| compound | symmetry | case | theory | remark | result |
|---|---|---|---|---|---|
| LaAgSb$_2$ (lanthanum silver antimonide) | P4/nmm | - | GGA-PBEsol | doubtful: the k-mesh, or the interpolation on it, may be too coarse | density of states within about 0.2 eV of the Fermi level 0.265 states/eV per atom |
| Ac$_2$C$_2$Te | C2/m | - | r2SCAN meta-GGA | - | density 7.66 g/cm³; cohesive energy 5.84 eV/atom; states at Fermi level 0.35 per eV per atom |
| MgB2C2 | Pbcn | temperature: 300 | Boltzmann equation in PET-MAD, on a structure that the potential relaxed and DFT didn't | - | share of the lattice thermal conductivity that is tunnelling between modes at 300 K by the Boltzmann equation in a learned potential 3 %; share of the heat-carrying phonons' scattering that is by four-phonon collisions at 300 K by the Boltzmann equation in a learned potential 5 %; free path beyond which half of the heat is carried at 300 K by the Boltzmann equation in a learned potential 16.1 nm |
| PrNi$_2$Si$_2$ (praseodymium nickel silicide) | I4/mmm | - | r2SCAN meta-GGA | - | shear modulus 74 GPa; Young's modulus 186 GPa |